First-principles data

SevenNet-l3i5 (machine-learned potential) predicts that triclinic Na2In2AsP [P-1, No. 2] has a volume of the conventional unit cell of 325.3 Å³ and a number of atoms in the cell of 12.

r²SCAN predicts that GeCSi6 [Cm] has a unit cell volume (16 atoms) of 282.4 Å³ and a volume per atom of 17.65 Å³.

GGA-PBE gives monoclinic Al2V4O13 [C2/m, No. 12] a volume of the unit cell of 845.5 Å³ and a number of atoms in the cell of 38.

r²SCAN+rVV10 predicts that tetragonal La4Bi3Br [I4/mmm, No. 139] has a volume of the conventional unit cell of 555.4 Å³, a number of formula units Z of 2 and a volume per atom of 34.71 Å³.

r²SCAN predicts that trigonal K2PbSnP2 [P3m1, No. 156] has a cell volume V (Z = 1) of 182.7 Å³.

PET-OMAD-S+D3(BJ) (machine-learned potential) gives tetragonal Ag4TiTe4 [I-42m, No. 121] a conventional cell volume of 485.3 Å³ and a number of formula units Z of 2.

MACE-MPA-0 (machine-learned potential) gives cubic WAu [Pm-3m, No. 221] a cell volume of 33.72 Å³ and a number of formula units Z of 1.

DFT-LDA predicts that rhombohedral Mg4ZnTe5 [R3m, No. 160] has a volume of the unit cell (hexagonal axes) of 955.2 Å³ and a number of formula units Z of 3.

HSE06+D3 gives cubic germanium telluride [Fm-3m, No. 225] a cell volume V (Z = 4) of 201.1 Å³.

DFT-LDA predicts that orthorhombic WRuCoAl [Pmmm, No. 47] has a unit cell volume (4 atoms) of 52.10 Å³ and a volume per atom of 13.02 Å³.

PET-MAD-S 1.6 (machine-learned potential) predicts that orthorhombic TiCuAl4 [Cmme, No. 67] has a unit cell volume of 383.2 Å³, a number of formula units Z of 4 and a volume per atom of 15.97 Å³.

r²SCAN gives CaAg4P2 [Cmmm] a volume of the conventional unit cell (Z = 2) of 257.3 Å³.

r²SCAN gives hexagonal MgTi4C2S [P-6m2, No. 187] a volume of the conventional unit cell (Z = 1) of 112.2 Å³.

PBEsol+D3(BJ) predicts that orthorhombic ordered Cd0.25Zn0.75O [Amm2, No. 38] has a cell volume of 210.6 Å³ and a number of atoms in the cell of 16.

r²SCAN predicts that triclinic NiAl31O48 [P1, No. 1] has a volume of the unit cell (80 atoms) of 681.6 Å³ and a volume per atom of 8.520 Å³.

r²SCAN predicts that InAl3Sb2As2 [Cm] has a cell volume of 437.8 Å³ and a number of formula units Z of 2.

GGA-PBEsol gives monoclinic W5Ta4 [C2/m, No. 12] a cell volume V of 295.7 Å³, a number of atoms in the cell of 18 and a volume per atom of 16.43 Å³.

r²SCAN predicts that rhombohedral Li2Al5H [R-3m, No. 166] has a unit cell volume (hexagonal axes) of 339.1 Å³, a number of formula units Z of 3 and a volume per atom of 14.13 Å³.

MACE-MPA-0 (machine-learned potential) gives WNi2Al [Fm-3m] a unit cell volume (16 atoms) of 206.0 Å³.

HSE predicts that Mn4GaC [I422] (remark: not the ground state; doubtful) has a cell volume of 119.2 Å³, a number of formula units Z of 2 and a volume per atom of 9.929 Å³.

GGA-PBEsol predicts that cubic Ba2MgSeO6 [Fm-3m, No. 225] has a unit cell volume of 498.7 Å³ and a number of atoms in the cell of 40.

r²SCAN+rVV10 gives monoclinic Sn2Te2Se [C2/m, No. 12] a unit cell volume of 298.0 Å³ and a number of atoms in the cell of 10.

PET-OMat-S (machine-learned potential) predicts that cubic Mn3MgC [Pm-3m, No. 221] has a unit cell volume (Z = 1) of 58.89 Å³ and a volume per atom of 11.78 Å³.

r²SCAN gives Sr3Au4Sn2 [C2/m] a volume of the conventional unit cell of 475.4 Å³, a number of formula units Z of 2 and a volume per atom of 26.41 Å³.